DFT results

Within r²SCAN+rVV10, HgNpSnI6 (P312) is found to have a density-of-states mass of conduction electrons of 7.6 m0, an electron effective density of states (Nc) at 300 K of 5.2e+20 cm⁻³, a spacing of the two lowest conduction bands in the spin channel of the CBM of 0.03 eV, a hole effective mass of 1.4 m0, a m_h* (DOS) of 1.2 m0 and a hole effective density of states (Nv) at 300 K of 3.4e+19 cm⁻³.